Computed values

formula & symmetry & system & method & electronic relative permittivity ε_el provided to AMSET \\
\hline
Ca₂AuP & #11 & temperature: 600, bands: hse06, carriers: electrons, doping: 19 & perturbation theory (r2SCAN) & 12.4 \\
HgCd₂Se₃ & #9 & - & perturbation theory (r2SCAN) & 8.3 \\
AgScSe₂ & #156 & temperature: 900, bands: hse06, carriers: electrons, doping: 19 & perturbation theory (r2SCAN) & 8.4 \\
BaGa₄O₇ & #15 & - & perturbation theory (r2SCAN) & 3.2 \\
MgHg3S4 & I-42m & temperature: 900, bands: hse06, carriers: electrons, doping: 19 & perturbation theory (r2SCAN) & 7.1 \\